DFT results

Within HSE06 + SOC, BaCu$_{2}$GeSeS$_{3}$ [No. 1] is found to have a undoped Seebeck coefficient with scattering by density of states (900 K) of -454 μV/K.
ordered AgGaTe$_{0.5}$S$_{1.5}$ [No. 5] was studied in r2SCAN + SOC, where its undoped Seebeck coefficient with scattering by density of states (900 K) equals -692 μV/K.
Within HSE06 + SOC, Ga2SiSe [I-42d] is found to have a undoped Seebeck coefficient with scattering by density of states (900 K) of -552 μV/K.
Within r2SCAN + SOC, magnesium antimonide (Mg$_{3}$Sb$_{2}$) [No. 164] (remark: The undoped crystal's own electrons and holes change the coefficient by 10 μV/K or more up to 10¹⁸ per cm³ at 600 K and up to 10¹⁹ at 900 K, and the second set's often at heavier doping and lower temperature too. Those values, of which some even have their sign reversed, hang on the gap, and on giving electrons and holes the same relaxation time. r2SCAN usually makes a gap too narrow. HSE06 gives these bands a gap of 0.48 eV) is found to have a undoped Seebeck coefficient with scattering by density of states (300 K) of 393 μV/K, a undoped Seebeck coefficient with scattering by density of states (600 K) of 170 μV/K and a undoped Seebeck coefficient with scattering by density of states (900 K) of 88 μV/K.
Within HSE06 + SOC, ZnMoN$_{2}$ [No. 186] is found to have a undoped Seebeck coefficient with scattering by density of states (300 K) of 434 μV/K, a undoped Seebeck coefficient with scattering by density of states (600 K) of 276 μV/K and a undoped Seebeck coefficient with scattering by density of states (900 K) of 206 μV/K.
Ba2YInSe5 [Cmc21] was studied in r2SCAN + SOC, where its undoped Seebeck coefficient with scattering by density of states (900 K) equals -837 μV/K.
Within r2SCAN + SOC, TmCuPb [P63mc] (remark: The undoped crystal's own electrons and holes change the coefficient by 10 μV/K or more up to 10²⁰ per cm³ at 300 K, up to 10²¹ at 600 K and up to 10²¹ at 900 K, and the second set's often at heavier doping and lower temperature too. Those values, of which some even have their sign reversed, hang on the overlap, and on giving electrons and holes the same relaxation time. r2SCAN can close a real gap. In the DFT code and without spin-orbit coupling, HSE06 gives these bands no gap) is found to have a undoped Seebeck coefficient with scattering by density of states (300 K) of 2 μV/K, a undoped Seebeck coefficient with scattering by density of states (600 K) of 6 μV/K and a undoped Seebeck coefficient with scattering by density of states (900 K) of 9 μV/K.
Ga$_{3}$AsTe$_{2}$Se [No. 8] was studied in HSE06 + SOC, where its undoped Seebeck coefficient with scattering by density of states (900 K) equals -627 μV/K.
Within r2SCAN+U + SOC, strontium nickelate (SrNiO$_{3}$) [No. 186] is found to have a undoped Seebeck coefficient with scattering by density of states (900 K) of 807 μV/K.
barium disilicide (BaSi$_{2}$) [No. 212] was studied in HSE06 + SOC, where its undoped Seebeck coefficient with scattering by density of states (300 K) equals 583 μV/K, its undoped Seebeck coefficient with scattering by density of states (600 K) equals 318 μV/K and its undoped Seebeck coefficient with scattering by density of states (900 K) equals 233 μV/K.
ordered Hg$_{0.5}$Cd$_{0.5}$Te$_{0.5}$S$_{0.5}$ [No. 160] was studied in r2SCAN + SOC (remark: The undoped crystal's own electrons and holes change the coefficient by 10 μV/K or more up to 10¹⁹ per cm³ at 300 K, up to 10¹⁹ at 600 K and up to 10²⁰ at 900 K, and the second set's often at heavier doping and lower temperature too. Those values, of which some even have their sign reversed, hang on the gap, and on giving electrons and holes the same relaxation time. r2SCAN can close a real gap. HSE06 gives these bands a gap of 0.04 eV), where its undoped Seebeck coefficient with scattering by density of states (300 K) equals -47 μV/K, its undoped Seebeck coefficient with scattering by density of states (600 K) equals -85 μV/K and its undoped Seebeck coefficient with scattering by density of states (900 K) equals -87 μV/K.
Within HSE06 + SOC, half-Heusler HfIrBi is found to have a undoped Seebeck coefficient with scattering by density of states (300 K) of -30 μV/K, a undoped Seebeck coefficient with scattering by density of states (600 K) of -29 μV/K and a undoped Seebeck coefficient with scattering by density of states (900 K) of -31 μV/K.
Within HSE06 + SOC, platinum diselenide (PtSe$_{2}$) [No. 166] is found to have a undoped Seebeck coefficient with scattering by density of states (600 K) of -176 μV/K and a undoped Seebeck coefficient with scattering by density of states (900 K) of -90 μV/K.
marcasite-type osmium ditelluride was studied in HSE06 + SOC, where its undoped Seebeck coefficient with scattering by density of states (600 K) equals -158 μV/K and its undoped Seebeck coefficient with scattering by density of states (900 K) equals -189 μV/K.
BiInS [C2/m] was studied in HSE06 + SOC, where its undoped Seebeck coefficient with scattering by density of states (300 K) equals -566 μV/K, its undoped Seebeck coefficient with scattering by density of states (600 K) equals -308 μV/K and its undoped Seebeck coefficient with scattering by density of states (900 K) equals -209 μV/K.
Ag2CdSiTe2Se2 [C2] was studied in HSE06 + SOC, where its undoped Seebeck coefficient with scattering by density of states (600 K) equals -994 μV/K and its undoped Seebeck coefficient with scattering by density of states (900 K) equals -658 μV/K.